r2SCAN+U gives trigonal thallium iron iridium oxide TlFeIrO6 [P312] a mean atomic volume of 12.1 Å³ per atom.
r²SCAN predicts that PuReB2 [Pnma] has a mean atomic volume of 12.7 Å³ per atom.
r²SCAN gives orthorhombic cadmium strontium rhodium oxide CdSr2RhO5 [Immm] (-1.5% (001) biaxial strain) a mean atomic volume of 13.9 Å³ per atom.
r²SCAN gives orthorhombic intermetallic Sr3Au4In [Immm] a mean atomic volume of 29.5 Å³ per atom.
r²SCAN gives orthorhombic Zr2WO4(PO4)2 a mean atomic volume of 15.8 Å³ per atom.
GGA-PBEsol gives rhombohedral CrPb3SeTe3 [R3m] a mean atomic volume of 29.0 Å³ per atom.
r²SCAN gives monoclinic Ba3TaNb5Si4O26 [Cm] a mean atomic volume of 14.1 Å³ per atom.
GGA-PBEsol predicts that cubic scandium oxide Sc3O4 [Pm-3m] has a mean atomic volume of 11.3 Å³ per atom.
r²SCAN predicts that tetragonal intermetallic Pd15CuBi4 [P4/mmm] has a mean atomic volume of 16.6 Å³ per atom.
r2SCAN+D3(BJ) predicts that tetragonal niobium telluride Nb5Te2 [I4/mmm] has a mean atomic volume of 20.8 Å³ per atom.
r²SCAN gives rhombohedral gold gallium antimonide Au2GaSb [R3m] a mean atomic volume of 21.4 Å³ per atom.
r²SCAN gives hexagonal intermetallic Ba5In6 [P-6m2] a mean atomic volume of 37.1 Å³ per atom.
r2SCAN+rVV10 predicts that triclinic C22H30N4O12Zn3 [P-1] has a mean atomic volume of 9.3 Å³ per atom.
r²SCAN gives rhombohedral yttrium zirconium sulfide Y3ZrS6 [R-3] a mean atomic volume of 24.8 Å³ per atom.
LDA predicts that MgInAlTe4 [I-4] has a mean atomic volume of 32.1 Å³ per atom.
HSE06 predicts that rhombohedral ordered Ga0.2Al0.8Sb [R3m] has a mean atomic volume of 29.3 Å³ per atom.
r²SCAN gives orthorhombic intermetallic Ti6Co5 [Cmmm] a mean atomic volume of 14.0 Å³ per atom.
r²SCAN gives orthorhombic cesium strontium cadmium fluoride CsSrCdF6 [Imma] a mean atomic volume of 18.9 Å³ per atom.
r²SCAN predicts that Y8As4S3 [C2/m] has a mean atomic volume of 24.3 Å³ per atom.
r²SCAN gives Cr5B2 [Cmmm] (no spin) a mean atomic volume of 9.6 Å³ per atom.
MACE-MPA-0 (machine-learned potential) predicts that rhombohedral Pd3TeSe5 [R3] has a mean atomic volume of 21.5 Å³ per atom.
r2SCAN+U+rVV10 predicts that triclinic RbGe2VCl8 [P-1] has a mean atomic volume of 25.9 Å³ per atom.
r²SCAN gives orthorhombic intermetallic TaNb2Cr2Mo [Cmmm] a mean atomic volume of 15.4 Å³ per atom.
HSE06 gives tetragonal barium zirconium nitride BaZrN2 [P4/nmm] a mean atomic volume of 18.1 Å³ per atom.
r²SCAN predicts that BaTa2O3(AsO4)2 [R-3m] has a mean atomic volume of 15.5 Å³ per atom.
HSE06 predicts that Ba2CoAgN [P4/mmm] has a mean atomic volume of 23.7 Å³ per atom.
r²SCAN gives tetragonal intermetallic Mn2Fe3Pt2Ni3 [P4mm] (remark: not the ground state) a mean atomic volume of 12.9 Å³ per atom.
r2SCAN+rVV10 gives Gd2GeAt2 [R-3m] a mean atomic volume of 34.6 Å³ per atom.
PET-OMAD-S+D3(BJ) (machine-learned potential) predicts that tetragonal CHN [I4mm] (under 2 GPa) has a mean atomic volume of 10.4 Å³ per atom.
r²SCAN gives monoclinic gallium titanium oxide Ga4TiO8 [C2/m] (under 6 GPa) a mean atomic volume of 10.8 Å³ per atom.
OFR2 predicts that orthorhombic CdBeSSe [Pmn21] has a mean atomic volume of 20.6 Å³ per atom.
r2SCAN+U gives orthorhombic copper magnesium oxide CuMg2O3 [Immm] a mean atomic volume of 9.3 Å³ per atom.